Q: What does r2SCAN+U give for Li11Mn5SbO18 [Cc] (remark: the magnetic order is undecided)?
A: The site magnetic moment (max.) is 2.63 μ_B and the μ0M is 0.57 T.

Task: estimate the r2SCAN result for Cu₂CdGeS₄ [#112].
Answer: crystallographic density Dx 4.59 g/cc, signed distance to the hull of all other phases (positive above) 19 meV/atom and crystal binding energy relative to isolated atoms 3.56 eV atom⁻¹
Measurements on Cu2CdGeS4 (wurtz-stannite, Pmn21) find a density of 4.595 g/cm³ (300 K, X-ray).

Q: What does r2SCAN+rVV10 give for ordered Rb₀.₂₅Li₀.₇₅Cl [#12]?
A: The crystallographic density Dx is 2.21 g/cc, the signed distance to the hull of all other phases (positive above) is 68 meV/atom and the crystal binding energy relative to isolated atoms is 3.47 eV atom⁻¹.

Task: estimate the PBEsol result for Cu: the Cu(111) surface with 3 O added, structure b8fe1c.
Answer: energy relative to the starting structure -2.78 eV